AlBN2 (No. 115), -1.5% [100] uniaxial strain by rVV10 -> volume 8.1 Å3/atom
BaCaScNbO6 (No. 146) by SevenNet-0 (machine-learned potential) -> elastic stiffness coefficient c44 62.47 GPa, Poisson's ratio (Voigt–Reuss–Hill average) 0.279, aggregate compressional wave velocity VP 6.724 km/s, S-wave velocity of the polycrystalline material 3.723 km/s, Debye characteristic temperature from elastic data 515.1 K
tetragonal scheelite BiVO4 (I41/a) by r2SCAN -> rms atomic displacement of bismuth per Cartesian direction at 0 K 0.036 Å, rms atomic displacement of vanadium per Cartesian direction at 0 K 0.038 Å, rms atomic displacement of oxygen per Cartesian direction at 0 K 0.062 Å
Bi4Te3O4 (No. 38) by PBEsol -> volume 21.7 Å3/atom
Mn5ON4 (No. 71) by r2SCAN -> volume 9.5 Å3/atom
Sr2P2O7 (No. 12) by r2SCAN -> energy separation between the two highest valence bands 0.15 eV
Zn2MoO4(TeO3) (No. 4), lithium substituting for zinc, 2a site at (0.02, 0, 0.26) by r2SCAN with HSE06 band edges -> charge-state transition level (+/−) referenced to the VBM 1.22 eV, charge-state transition level (+/−) under the CBM 3.58 eV
RbMnAlTe3 (No. 63) by r2SCAN+rVV10 -> electron effective mass along a 0.15 mₑ, electron effective mass along [001] 1.1 mₑ, electron effective mass me* along the b direction 1.7 mₑ